Calculated properties

Formula; Symmetry; System; Functional; Result
rock-salt thulium monobismuthide; -; holes; HSE; "peak thermoelectric power factor per relaxation time at 300 K 0.36 ×10¹⁰ W/(m K² s); peak thermoelectric power factor per relaxation time at 600 K 1.3 ×10¹⁰ W/(m K² s); peak thermoelectric power factor per relaxation time at 900 K 2.4 ×10¹⁰ W/(m K² s)"
Au3 C6 Cs2 N6 Na1; P63/mmc; -; r²SCAN; effective hole mass parallel to the ab plane 1.0 mₑ
Bi4 La2 Sc1 Y1; P2/m; -; r2SCAN+rVV10; single-crystal elastic constant C46 18.0 GPa
Cr1 F8 Mn2 Sr1; Cmmm; -; r2SCAN+U; "Sr-site Vzz -7.19 ×10²¹ V/m²; Sr-site field-gradient asymmetry parameter 0.99; Sr quadrupolar coupling constant CQ (absolute value) 53.0 MHz; highest Sr NQR frequency 8.10 MHz; Mn-site Vzz 2.54 ×10²¹ V/m²; Mn-site field-gradient asymmetry parameter 0.95"